According to r2SCAN, BaBi (space group P-6m2) has an atomic volume of 46.1 Å³ per atom.
According to r2SCAN + SOC, NaLu(CO3)2 (space group C2/c) has a valence-band spin-splitting energy of 0.00 meV, a k-linear spin-splitting coefficient of the valence band of 0.00 eV Å, a spin-orbit-induced spin splitting in the conduction band of 0.00 meV and a spin-splitting strength α in the conduction band of 0.00 eV Å.
At the r2SCAN level, Zr3Co3Zn2Hg (space group Amm2) (Amm2 order with 50% unlike pairs) shows an atomic volume of 16.2 Å³ per atom.
At the r2SCAN level, GdCu2InO4 (space group P-3m1) shows an electron effective mass for density of states calculations of 0.58 m0, a conduction band effective density of states Nc at 300 K of 1.1e+19 cm^-3, a spacing of the two lowest conduction bands in the spin channel of the CBM of 2.16 eV, a hole effective mass of 3.4 m0, a hole DOS effective mass of 11 m0 and a VB effective density of states at 300 K of 9e+20 cm^-3.
At the r2SCAN with HSE06 band edges level, a S monovacancy (V_S) in Cu2CdSiSe2S2 (space group C2) shows an unpaired electron number in the q = +2 state of 0.00, an unpaired electron number in the q = 0 state of 0.00 and an unpaired electron number in the q = -1 state of 1.
At the r2SCAN+rVV10 level, K2CeMgTe4 (space group P2/m) shows an effective hole mass along a direction 5° from the a axis of 1.0 m0, a hole eff. mass (b direction) of 2.1 m0 and a mh* (5° from c*) of 6.0 m0.
According to r2SCAN, FeCo2Zn (space group Fm-3m) has a calculated density of 8.71 g cm⁻³, an E_hull (compound itself excluded from the hull) of 88 meV atom⁻¹, a cohesive energy of the solid of 3.95 eV per atom and a N(EF) of 0.90 per eV per atom.
At the r2SCAN level, Zn2Sn2As3N (space group C2) (calculated at 600 K) shows a lattice contribution to the thermal conductivity along a within one grain of size 100 nm of 2.6 W/m-K, a grain-interior phonon thermal conductivity parallel to b at 100 nm grain size of 2.8 W/m-K and a c-axis lattice thermal conductivity of a single 100 nm grain of 2.7 W/m-K.
At the HSE06 + SOC level, electrons in As2TeSe2 (space group C2/m) shows a S (600 K, doping 1e+18 cm⁻³) of -486 uV/K, a S (600 K, doping 1e+19 cm⁻³) of -290 uV/K, a S (600 K, doping 1e+20 cm⁻³) of -117 uV/K and a S (600 K, doping 1e+21 cm⁻³) of -68 uV/K.
At the r2SCAN level, CuAu4Zn2Ge (space group R-3m) shows a Zn quadrupolar coupling constant CQ (absolute value) of 7.00 MHz, a highest ν_NQR(Zn) of 2.10 MHz, an electric field gradient (EFG) Vzz at germanium nuclei of 3.26 ×10²¹ V/m², an EFG asymmetry (Ge) of 0.00, a Ge quadrupolar coupling constant CQ (absolute value) of 15.4 MHz and a highest ν_NQR(Ge) of 2.57 MHz.
According to r2SCAN, CdZnSSe (space group Cm) has a lowest Γ-point phonon frequency excluding acoustic modes (imaginary reported as negative) of 34.06 cm^-1, a mean high-frequency relative permittivity of 5.948 and a polarization-averaged long-wavelength refractive index of 2.439.
According to r2SCAN+rVV10, F-43m InP(100) on Fm-3m SrO(100) has a work of interfacial separation of 0.840 J/m², a minimum interfacial distance of 2.18 angstrom and an interface dipole potential step ΔV of 2.26 eV.
According to r2SCAN, CuVN2 (space group Pna21) has a total magnetic moment per atom of 0.00 μB/atom.
According to r2SCAN+rVV10, Tl3Re2OBr10 (space group I4/mmm) has an electron band mass of 4.70 m0.
At the r2SCAN, with independent particles level, BaCu8P4 (space group I4/m) (gap: HSE06) shows an absorber thickness for OD = 3 at λ = 193 nm of 67 nm, a refractive index n of the film at 193 nm of 1.74 and a thin-film extinction coefficient (k) at λ = 193 nm of 1.61.
At the r2SCAN+rVV10 level, a-Zr0.85Ba0.15O1.345N0.336 (remark: a learned potential made the glass) shows a Cahill–Pohl κ_min at 300 K of 0.96 W/m-K, a glass-limit thermal conductivity from Cahill's formula for T ≫ ΘD of 1.1 W/m-K, a longitudinal sound velocity vl of 5.49 km s⁻¹ and a shear-wave velocity VS of 2.87 km s⁻¹.